HSE06 + SOC run on MgHgSn2As4 (magnesium mercury tin arsenide) in I-4, p-type conduction finished: thermopower at 300 K for a doping level of 1e+18 cm⁻³ = 448 uV/K, thermopower at 300 K for a doping level of 1e+19 cm⁻³ = 260 uV/K, thermopower at 300 K for a doping level of 1e+20 cm⁻³ = 106 uV/K, thermopower at 300 K for a doping level of 1e+21 cm⁻³ = 43 uV/K